DFT results

MACE-MPA-0 (machine-learned potential) run on K2SbNbO6 in Pmm2 finished: unit cell volume (Z = 1) = 132.2 Å³, volume per atom = 13.22 Å³
revPBE run on Zn2SeS in P-4m2 finished: unit cell volume = 89.32 Å³, number of formula units Z = 1
r2SCAN run on Ga2Ag3Sc2 in Cmmm finished: unit cell volume (Z = 2) = 254.4 Å³, volume per atom = 18.17 Å³
r2SCAN run on Fe5Nb3B2 in P4/mbm finished: unit cell volume (20 atoms) = 230.0 Å³
r2SCAN run on Sc3O in R-3m finished: unit cell volume (hexagonal axes) = 915.8 Å³, number of atoms in the cell = 48, volume per atom = 19.08 Å³
PBEsol run on ZnCrO2 in R-3m finished: unit cell volume (hexagonal axes, 12 atoms) = 134.8 Å³
PBEsol run on WZrO5 in I4mm finished: unit cell volume (14 atoms) = 273.6 Å³, volume per atom = 19.54 Å³
LDA run on Mo2Si in I4/mcm finished: unit cell volume = 168.6 Å³, number of atoms in the cell = 12, volume per atom = 14.05 Å³
r²SCAN+U run on PbVF6 in P-1 finished: unit cell volume (Z = 1) = 120.4 Å³
HSE06 run on bismuth oxyselenide in I4/mmm finished: unit cell volume = 183.9 Å³, number of formula units Z = 2, volume per atom = 18.39 Å³
r²SCAN+rVV10 run on copper monotelluride in P-3m1 finished: unit cell volume = 93.84 Å³, number of atoms in the cell = 4
MS-B86bl run on Ga3SiCN3 in Pm finished: unit cell volume = 89.26 Å³, number of atoms in the cell = 8
HSE06 run on Mg4TeS3 in Pm-3m finished: unit cell volume = 158.8 Å³, number of atoms in the cell = 8
PET-OMAD-S (machine-learned potential) run on AlSc4N5 in I4/mmm finished: unit cell volume (20 atoms) = 213.1 Å³, volume per atom = 10.66 Å³
r2SCAN run on Zr4Mg5 in I4/mmm finished: unit cell volume (Z = 2) = 409.8 Å³
r2SCAN run on Ba2Ag4In3Ga in P-4m2 finished: unit cell volume = 262.3 Å³, number of formula units Z = 1
rigid-ion Morse (force field) run on scheelite-type zirconium silicate finished: unit cell volume (Z = 4) = 238.5 Å³
r2SCAN run on BaLiF4 in P-1 finished: unit cell volume = 174.1 Å³, number of formula units Z = 2
vdW-DF-cx run on ThCu3 in Cmcm finished: unit cell volume (16 atoms) = 267.5 Å³
r2SCAN run on PbCdAg2S4 in I-42m finished: unit cell volume = 405.6 Å³, number of formula units Z = 2
PBE+U run on MnFe3Ag3O8 in R-3m finished: unit cell volume (hexagonal axes, 45 atoms) = 559.4 Å³, volume per atom = 12.43 Å³
SCAN+rVV10 run on Mg2BaSi2 in I4/mmm finished: unit cell volume (10 atoms) = 234.7 Å³
r2SCAN run on Nb2Ti2Pb3BaO12 in I4mm finished: unit cell volume (Z = 2) = 518.3 Å³
r2SCAN run on B3 magnesium oxide finished: unit cell volume (Z = 4) = 95.09 Å³, volume per atom = 11.89 Å³
PBE run on MgKSb in P4/nmm finished: unit cell volume (Z = 2) = 195.0 Å³
r2SCAN run on Ti3La2Cs2O10 in I4/mmm finished: unit cell volume = 496.1 Å³, number of atoms in the cell = 34
LAK run on TiBr2 in P-3m1 finished: unit cell volume (3 atoms) = 84.18 Å³, volume per atom = 28.06 Å³
PET-OMAD-S (machine-learned potential) run on SnSi4Ge5 in Cm finished: unit cell volume = 449.2 Å³, number of formula units Z = 2
PBE+U run on Pb2In3Eu2Dy in Cmcm finished: unit cell volume = 953.0 Å³, number of formula units Z = 4, volume per atom = 29.78 Å³
PET-OMat-S (machine-learned potential) run on Si3Ge3N8 in Pm finished: unit cell volume = 162.7 Å³, number of atoms in the cell = 14
PBEsol run on GaSc2N3 in P-3m1 finished: unit cell volume = 63.57 Å³, number of atoms in the cell = 6
PBE run on NiTi3 in Pm-3m finished: unit cell volume (4 atoms) = 60.94 Å³